DFT results

According to r²SCAN, tetragonal Ge4 Ni3 Rh1 Sr2 (P-4m2) has a magnetisation of 0.028 T and a spin polarisation at Fermi level of 9 %.
According to r²SCAN, monoclinic Co7 Rh3 (C2/m) has a magnetisation of 1.62 T and a spin polarisation at Fermi level of -63 %.
At the r2SCAN+U+rVV10 level, Rb4NaCr3Br12 (Im-3m) shows a magnetisation of 0.22 T and a spin polarisation at Fermi level of 100 %.
According to r²SCAN, tetragonal Gd1 O8 V2 Y1 (I-4m2) has a magnetisation of 0.50 T.
At the r²SCAN level, monoclinic Ag1 Ba2 In3 (Cm) shows a magnetisation of 0.022 T and a spin polarisation at Fermi level of 15 %.
According to r²SCAN, CrNi2Pd (P4/mmm) has a magnetisation of 0.17 T and a spin polarisation at Fermi level of -41 %.
At the r²SCAN level, Sc3FeCo2 (P4/mmm) shows a magnetisation of 0.31 T and a spin polarisation at Fermi level of -18 %.
According to r²SCAN, orthorhombic Ca1 Ge1 N1 Ni2 (Cmcm) has a magnetisation of 0.12 T and a spin polarisation at Fermi level of -13 %.